Calculated properties

r2SCAN on a learned potential's paths predicts that zinc diffusion via vacancies in Zr3Zn3N (space group Fd-3m) (path: the easiest) has an E_mig of 0.78 eV. r2SCAN gives FeNi3 (space group P4/mmm) a nearest-neighbour spacing d(Ni–Ni) of 2.46 Å and a nearest-neighbour spacing d(Fe–Fe) of 2.48 Å.